* AgCrHfS4 [P2/m]: PET-OMat-S (machine-learned potential) volume of the unit cell (Z = 1) 143.8 Å³
* VHf$_{2}$C$_{3}$ [P2/m]: DFT (PBE) volume of the unit cell (12 atoms) 137.0 Å³
* alpha-PbO$_{2}$ [Pbcn]: TM cell volume (12 atoms) 165.0 Å³, volume per atom 13.75 Å³
* LiScW2O8 [C2/c]: r2SCAN meta-GGA volume of the conventional unit cell 543.8 Å³, number of formula units Z 4
* VTi$_{2}$ScO$_{6}$ [R$\bar{3}$]: r2SCAN meta-GGA unit-cell volume (hexagonal axes, Z = 6) 642.6 Å³
* GaInAs$_{2}$ [I$\bar{4}$2d]: r2SCAN+rVV10 unit-cell volume 402.4 Å³, number of formula units Z 4
* MgCdY6Al4 [P4/mmm]: r2SCAN meta-GGA volume of the conventional unit cell 293.8 Å³, number of formula units Z 1, volume per atom 24.48 Å³
* B2 PdSc: r2SCAN meta-GGA unit-cell volume 35.74 Å³, number of formula units Z 1
* SnTiSr$_{2}$O$_{6}$ [Pmm2]: SevenNet-l3i5 (machine-learned potential) conventional cell volume 131.6 Å³, number of atoms in the cell 10, volume per atom 13.16 Å³
* Pt$_{3}$Yb$_{2}$ [Cmce]: r2SCAN meta-GGA unit cell volume 410.0 Å³, number of formula units Z 4
* Bi$_{2}$Se$_{3}$ [Fd$\bar{3}$m]: r2SCAN+D4 unit-cell volume 3036 Å³, number of formula units Z 16
* zircon-type VBiO$_{4}$: PET-MAD-S 1.6 (machine-learned potential) cell volume (24 atoms) 342.2 Å³, volume per atom 14.26 Å³
* C$_{7}$Ge$_{4}$Si [P3m1]: DFT (PBEsol) cell volume (12 atoms) 132.2 Å³
* GaInSc$_{2}$N$_{4}$ [P4mm]: r2SCAN meta-GGA volume of the conventional unit cell (8 atoms) 90.91 Å³
* Ni$_{4}$V$_{3}$Ta [Pmm2]: MS0 unit cell volume (Z = 1) 98.58 Å³
* Mn$_{5}$Si$_{2}$O$_{10}$ [P2$_{1}$/c]: r2SCAN+U volume of the unit cell 383.9 Å³, number of formula units Z 2
* BaAu2(AsO4)2 [P-1]: r2SCAN meta-GGA volume of the conventional unit cell (13 atoms) 209.6 Å³, volume per atom 16.12 Å³
* AsI$_{3}$ [R$\bar{3}$]: r2SCAN-L unit-cell volume (hexagonal axes) 1008 Å³, number of formula units Z 6
* Al$_{4}$Cu$_{3}$Ru [P4/mmm]: MACE-MPA-0 (machine-learned potential) unit cell volume (8 atoms) 106.3 Å³, volume per atom 13.29 Å³
* CuAsTe [Pnma]: DFT-LDA volume of the conventional unit cell 287.2 Å³, number of formula units Z 4, volume per atom 23.93 Å³
* CdCaSSe [Pmm2]: DFT (PBE) unit-cell volume (Z = 1) 122.5 Å³
* TlPdF3 [Pm-3m]: SevenNet-0 (machine-learned potential) conventional cell volume (Z = 1) 82.11 Å³
* TiP [P63/mmc]: r2SCAN+rVV10 unit cell volume 62.92 Å³, number of atoms in the cell 4
* Sc$_{2}$B [Cmcm]: r2SCAN meta-GGA cell volume V 210.5 Å³, number of formula units Z 4, volume per atom 17.54 Å³